DFT results

We ran r²SCAN on ordered Zr2.5Ti0.5Au (space group No. 115) and found that its 4d-projected local density of states at the Fermi level per eV per zirconium atom is 0.92, its 3d-projected local density of states at the Fermi level per eV per titanium atom is 1.14 and its 5d-projected local density of states at the Fermi level per eV per gold atom is 0.11. When La4Co3RuSi4 (space group P-4m2) is calculated with r²SCAN, the 5d-projected local density of states at the Fermi level per eV per lanthanum atom is 0.50, the 4f-projected local density of states at the Fermi level per eV per lanthanum atom is 0.045, the 3d-projected local density of states at the Fermi level per eV per cobalt atom is 0.28, the 4d-projected local density of states at the Fermi level per eV per ruthenium atom is 0.23 and the 3p-projected local density of states at the Fermi level per eV per silicon atom is 0.18. We ran r²SCAN on Y4SiTeS2 (space group P2/m) and found that its 4d-projected local density of states at the Fermi level per eV per yttrium atom is 0.51, its 3p-projected local density of states at the Fermi level per eV per silicon atom is 0.13, its 5s-projected local density of states at the Fermi level per eV per tellurium atom is 0.002, its 5p-projected local density of states at the Fermi level per eV per tellurium atom is 0.076 and its 3p-projected local density of states at the Fermi level per eV per sulfur atom is 0.056. When La6Ni2Ir (space group P21/c) is calculated with r²SCAN, the 5d-projected local density of states at the Fermi level per eV per lanthanum atom is 0.97, the 4f-projected local density of states at the Fermi level per eV per lanthanum atom is 0.089, the 3d-projected local density of states at the Fermi level per eV per nickel atom is 0.22 and the 5d-projected local density of states at the Fermi level per eV per iridium atom is 0.16. When AuGe3La (space group No. 107) is calculated with r²SCAN, the 5d-projected local density of states at the Fermi level per eV per lanthanum atom is 0.38, the 4f-projected local density of states at the Fermi level per eV per lanthanum atom is 0.15, the 5d-projected local density of states at the Fermi level per eV per gold atom is 0.17, the 4s-projected local density of states at the Fermi level per eV per germanium atom is 0.086 and the 4p-projected local density of states at the Fermi level per eV per germanium atom is 0.31. We ran r²SCAN on Ca3N8Ta3W (space group No. 166) and found that its 3d-projected local density of states at the Fermi level per eV per calcium atom is 0.18, its 5d-projected local density of states at the Fermi level per eV per tantalum atom is 0.64, its 5d-projected local density of states at the Fermi level per eV per tungsten atom is 1.69 and its 2p-projected local density of states at the Fermi level per eV per nitrogen atom is 0.17. We ran r2SCAN+rVV10 on La6NP2Te3 (space group No. 12) and found that its 5d-projected local density of states at the Fermi level per eV per lanthanum atom is 0.73, its 4f-projected local density of states at the Fermi level per eV per lanthanum atom is 0.096, its 3p-projected local density of states at the Fermi level per eV per phosphorus atom is 0.067, its 2p-projected local density of states at the Fermi level per eV per nitrogen atom is 0.051, its 5s-projected local density of states at the Fermi level per eV per tellurium atom is 0.003 and its 5p-projected local density of states at the Fermi level per eV per tellurium atom is 0.088. When Al3Ba2In4Mg (space group No. 115) is calculated with r²SCAN, the 5d-projected local density of states at the Fermi level per eV per barium atom is 0.26, the 5s-projected local density of states at the Fermi level per eV per indium atom is 0.052, the 5p-projected local density of states at the Fermi level per eV per indium atom is 0.28 and the 3p-projected local density of states at the Fermi level per eV per aluminum atom is 0.14. We ran r2SCAN+rVV10 on C3OY8 (space group No. 166) and found that its 4d-projected local density of states at the Fermi level per eV per yttrium atom is 0.73, its 2p-projected local density of states at the Fermi level per eV per carbon atom is 0.077 and its 2p-projected local density of states at the Fermi level per eV per oxygen atom is 0.013. When Mn2Ru (space group No. 63) is calculated with r²SCAN, the 3d-projected local density of states at the Fermi level per eV per manganese atom is 0.22 and the 4d-projected local density of states at the Fermi level per eV per ruthenium atom is 0.42. We ran r²SCAN on Ag2CaZn4 (space group No. 139) and found that its 3d-projected local density of states at the Fermi level per eV per calcium atom is 0.47, its 4d-projected local density of states at the Fermi level per eV per silver atom is 0.045 and its 3d-projected local density of states at the Fermi level per eV per zinc atom is 0.005. When Al2PtRu (space group No. 123) is calculated with r²SCAN, the 4d-projected local density of states at the Fermi level per eV per ruthenium atom is 0.21, the 5d-projected local density of states at the Fermi level per eV per platinum atom is 0.083 and the 3p-projected local density of states at the Fermi level per eV per aluminum atom is 0.085. When CrGeHf (space group No. 139) is calculated with r²SCAN, the 5d-projected local density of states at the Fermi level per eV per hafnium atom is 0.45, the 3d-projected local density of states at the Fermi level per eV per chromium atom is 0.46, the 4s-projected local density of states at the Fermi level per eV per germanium atom is 0.020 and the 4p-projected local density of states at the Fermi level per eV per germanium atom is 0.11. We ran r²SCAN on Ir3Se2Te4 (space group No. 12) and found that its 5d-projected local density of states at the Fermi level per eV per iridium atom is 0.40, its 5s-projected local density of states at the Fermi level per eV per tellurium atom is 0.026, its 5p-projected local density of states at the Fermi level per eV per tellurium atom is 0.21 and its 4p-projected local density of states at the Fermi level per eV per selenium atom is 0.55. When Ba4Ag2Au (space group C2/m) is calculated with r²SCAN, the 5d-projected local density of states at the Fermi level per eV per barium atom is 0.91, the 4d-projected local density of states at the Fermi level per eV per silver atom is 0.023 and the 5d-projected local density of states at the Fermi level per eV per gold atom is 0.030. When AuCu2Mg8 (space group No. 12) is calculated with r²SCAN, the 3d-projected local density of states at the Fermi level per eV per copper atom is 0.042 and the 5d-projected local density of states at the Fermi level per eV per gold atom is 0.035.